1. Mn2RhIr (I4/mmm): r2SCAN elastic constant (C11) 320 GPa, elastic constant (C12) 109 GPa, elastic constant (C13) 159 GPa, elastic constant (C33) 290 GPa, elastic constant (C44) 172 GPa, elastic constant (C66) 160 GPa
2. Ag2SnTe3 (Cc): r2SCAN+rVV10 elastic constant (C44) 10.9 GPa, elastic constant (C55) 9.8 GPa, elastic constant (C66) 13.7 GPa, elastic constant (C15) 6.7 GPa, elastic constant (C25) -4.6 GPa, elastic constant (C35) -0.1 GPa